1. Sr2NO6H3 (P-62m), p-type transport: r2SCAN + spin-orbit coupling (remark: The holes are so heavy that they may hop rather than move in bands, which the calculation assumes) maximum power factor per unit relaxation time (PF/τ) at 300 K 15 ×10¹⁰ W/(m K² s), maximum power factor per unit relaxation time (PF/τ) at 600 K 26 ×10¹⁰ W/(m K² s), maximum power factor per unit relaxation time (PF/τ) at 900 K 31 ×10¹⁰ W/(m K² s)
2. cubic GaAs, Ta interstitial defect: DD-RSH-CAM full width at half maximum of the emission band at 300 K for hole capture at charge +1 0.26 eV
3. AuRh2V2 (P4/mbm): r2SCAN Fermi-level DOS projected onto V 3d orbitals (per eV per V atom) 1.22, Fermi-level DOS projected onto Rh 4d orbitals (per eV per Rh atom) 0.40, Fermi-level DOS projected onto Au 5d orbitals (per eV per Au atom) 0.14
4. CrPbCsF6 (Imma): r2SCAN+U formation energy relative to the convex hull 9 meV/atom, ρ_calc 5.23 g/cm3, E_form (SOC) -2.888 eV atom⁻¹
5. Pd2BaSi4 (I4/mmm): r2SCAN bare plasma frequency ω_pl 4.06 eV, rms Fermi velocity ⟨v_F²⟩^(1/2) 4.89 ×10⁵ m/s, ρλ 16.3 ×10⁻¹⁶ Ω m², lowest free-carrier plasma energy 3.59 eV, ħω_p (max) 4.27 eV, ρλ product along the best axis 15.2 ×10⁻¹⁶ Ω m²
6. Al4ZnCdO8 (F-43m), (110) face: r2SCAN surface energy σ 1.7 J/m^2
7. NiRu2W (P4/mmm): optB86b-vdW minimum optical phonon frequency ω_min at the Γ point (imaginary modes negative) 105.6 cm⁻¹
8. BiInS2 (C2/m), under an applied pressure of 8 GPa: HSE06 theoretical bandgap 0.0 eV
9. MoTiSi (Ima2): HSE06 average volume per atom 15 Å³/atom
10. HoLiS2 (R-3m): r2SCAN ab-plane hole mass 2.2 mₑ, m*_h,∥c 0.45 mₑ
11. AcLaO2Te (I4mm): r2SCAN ab-plane effective electron mass 0.49 mₑ, electron effective mass m_e* along the c direction 2.4 mₑ
12. AgLa5Si2 (I4/mcm): r2SCAN maximum spin moment within an atomic sphere 0.24 Bohr magnetons
13. KBS2 (R-3c), (11-20) face, 7.8 Å slab: PBEsol conduction band minimum below the vacuum level 1.6 eV
14. TiBa2Se4 (P21/m): r2SCAN+rVV10 hydrostatic pressure coefficient of the energy gap -44.3 meV/GPa, theoretical bandgap volume deformation potential α_V 1.28 eV, theoretical dE_g^dir/d ln V 0.90 eV, K 28.9 GPa
15. Ni2Mg3Gd2 (Cmmm): r2SCAN modulus of the nickel nuclear quadrupole coupling e²Qq/h 21.9 MHz, highest Ni NQR frequency 12.0 MHz
16. SrSi (Immm): r2SCAN+rVV10 ρ_calc 3.47 g/cm3, energy above the convex hull of competing phases 48 meV/atom, cohesive energy 3.90 eV atom⁻¹, electronic density of states at the Fermi level N(E_F) 0.27 per eV per atom; vs measured: SrSi (Cmcm): density = 3.49 g/cm³ (X-ray)